DFT results

PdMo₄V₅ [P4/mmm] by r2SCAN -> ΔE_hull 34 meV atom⁻¹, crystal binding energy relative to isolated atoms 5.12 eV atom⁻¹, density of states at the Fermi energy 0.75 per eV per atom, Sommerfeld parameter γ from the bare DOS at EF 17.7 mJ/(mol K²), ρ 8.61 g/cm^3